DFT results

- AcFeO₃ [Pnma]: PBE+U unit cell volume (20 atoms) 260.4 Å³
- SrPbTi2O6 [P4/mmm]: r2SCAN unit cell volume (10 atoms) 120.6 Å³
- SnGeCO [R3m]: MACE-MPA-0 (machine-learned potential) unit cell volume (hexagonal axes, 12 atoms) 195.9 Å³, volume per atom 16.32 Å³
- VZnGa₂ [P4/mmm]: HSE06 unit cell volume 58.81 Å³, number of atoms in the cell 4, volume per atom 14.70 Å³
- Pt₃AgIn₂ [P4/mmm]: r2SCAN unit cell volume 103.0 Å³, number of formula units Z 1, volume per atom 17.17 Å³
- Li₈Zn [I4/mmm]: AM05 unit cell volume (18 atoms) 321.5 Å³
- face-centered cubic Pd: PBEsol unit cell volume (4 atoms) 58.25 Å³, volume per atom 14.56 Å³
- CuGaSeTe [Cm]: PBEsol unit cell volume 491.7 Å³, number of atoms in the cell 24, volume per atom 20.49 Å³
- K₂ZrO₃ [P6₃/mcm]: r2SCAN unit cell volume 367.7 Å³, number of atoms in the cell 24
- Mg4SnTe5 [Imm2]: PET-OMat-S (machine-learned potential) unit cell volume 733.8 Å³, number of formula units Z 2, volume per atom 36.69 Å³
- WRu2Cu [Fm-3m]: r2SCAN+SOC unit cell volume 219.9 Å³, number of formula units Z 4, volume per atom 13.74 Å³
- Sr₄OSe₃ [Pmmm]: r2SCAN unit cell volume 220.5 Å³, number of formula units Z 1, volume per atom 27.56 Å³
- K₂Sc₄S₅ [P-3m1]: r2SCAN+rVV10 unit cell volume (11 atoms) 245.6 Å³
- Ba₄PbHf₅O₁₅ [P4/mmm]: MACE-MPA-0 (machine-learned potential) unit cell volume (25 atoms) 369.3 Å³
- USi₂ [P6/mmm]: PET-OMat-S (machine-learned potential) (remark: doubtful: it relaxed to a cell whose proportions differ from the given one's by over 8%) unit cell volume (3 atoms) 49.65 Å³
- TbPdCu4 [P-6m2]: r2SCAN unit cell volume (6 atoms) 90.96 Å³
- CuAl₃ [P-3m1]: PET-OMAD-S (machine-learned potential) unit cell volume (4 atoms) 58.97 Å³, volume per atom 14.74 Å³
- Fe3Al [Fm-3m]: r2SCAN (remark: doubtful) unit cell volume (Z = 4) 194.1 Å³
- HgBr [I4/mmm]: PBEsol+D3(BJ) unit cell volume 221.7 Å³, number of atoms in the cell 8
- HfPtAg₂ [I4/mmm]: PBEsol unit cell volume (Z = 2) 135.1 Å³
- TlAlNP [Pmc2₁]: PET-OMAD-S (machine-learned potential) unit cell volume (Z = 2) 144.2 Å³
- Li₂B₂O₅ [Cmcm]: PBE unit cell volume 366.8 Å³, number of atoms in the cell 36
- Ta2Nb3N5 [P-6m2]: PET-OMat-S (machine-learned potential) unit cell volume 110.4 Å³, number of atoms in the cell 10
- In₂H₂I₃Br [Fmm2]: MS1 unit cell volume (Z = 4) 1098 Å³